First-principles data

Na₂MnS₂O₈ (space group C2/c) | r2SCAN+U (remark: has imaginary modes) | most imaginary phonon frequency: -19 cm-1 | highest phonon frequency: 1215 cm-1 | highest longitudinal phonon frequency at gamma: 1215 cm-1
SnBaGe₃O₉ (space group P6̄c2) | DFT (r2SCAN) (remark: has imaginary modes) | most imaginary phonon frequency: -14 cm-1 | highest phonon frequency: 916 cm-1